Computed values

[r²SCAN] La2IrPtZn4 (Amm2): energy above the hull (EAH) = 15 meV/atom, cohesive energy Ec = 3.98 eV/atom, DOS at the Fermi level = 0.45 per eV per atom, Sommerfeld parameter γ from the bare DOS at EF = 8.40 mJ/(mol K²), crystal density = 9.61 g cm⁻³, formation energy with SOC = -0.649 eV/atom
[r²SCAN] Y₃Al₂Sn₂ (Immm): energy above the hull (EAH) = 58 meV/atom, cohesive energy Ec = 4.40 eV/atom, DOS at the Fermi level = 0.59 per eV per atom, Sommerfeld parameter γ from the bare DOS at EF = 9.80 mJ/(mol K²), crystal density = 5.21 g cm⁻³, formation energy with SOC = -0.680 eV/atom
[r²SCAN+rVV10] TlEu₂S₃ (P3̄m1): energy above the hull (EAH) = 0.0 meV/atom, cohesive energy Ec = 4.58 eV/atom, DOS at the Fermi level = 1.16 per eV per atom, Sommerfeld parameter γ from the bare DOS at EF = 16.38 mJ/(mol K²), crystal density = 6.31 g cm⁻³, formation energy with SOC = -1.842 eV/atom
[r²SCAN] MgRh₂Te (P4/mmm): energy above the hull (EAH) = 168 meV/atom, cohesive energy Ec = 4.08 eV/atom, DOS at the Fermi level = 0.66 per eV per atom, Sommerfeld parameter γ from the bare DOS at EF = 6.20 mJ/(mol K²), crystal density = 9.20 g cm⁻³, formation energy with SOC = -0.350 eV/atom
[r²SCAN] Cu₃Ag (Cmmm): energy above the hull (EAH) = 100 meV/atom, cohesive energy Ec = 3.54 eV/atom, DOS at the Fermi level = 0.28 per eV per atom, Sommerfeld parameter γ from the bare DOS at EF = 2.68 mJ/(mol K²), crystal density = 9.56 g cm⁻³
[r²SCAN+rVV10] EuUTe₄ (Imm2): energy above the hull (EAH) = 23 meV/atom, cohesive energy Ec = 4.25 eV/atom, DOS at the Fermi level = 0.83 per eV per atom, Sommerfeld parameter γ from the bare DOS at EF = 11.70 mJ/(mol K²), crystal density = 7.89 g cm⁻³, formation energy with SOC = -1.185 eV/atom
[r²SCAN+U] Cu₂CrO₄ (Fd3̄m): energy above the hull (EAH) = 125 meV/atom, DOS at the Fermi level = 0.44 per eV per atom, Sommerfeld parameter γ from the bare DOS at EF = 7.35 mJ/(mol K²), crystal density = 5.75 g cm⁻³
[r²SCAN] FeZn₂Al (I4/mmm): energy above the hull (EAH) = 40 meV/atom, cohesive energy Ec = 2.88 eV/atom, DOS at the Fermi level = 0.26 per eV per atom, Sommerfeld parameter γ from the bare DOS at EF = 2.44 mJ/(mol K²), crystal density = 6.77 g cm⁻³